Calculated properties

We ran DFT-r2SCAN on TiO2 (C2/m) and found that its stabilization energy due to electron self-trapping is 0.31 eV, its electron polaron level depth (E_CBM − ε_pol) is 0.91 eV and its Ti-site electron polaron level below the conduction band edge is 0.91 eV.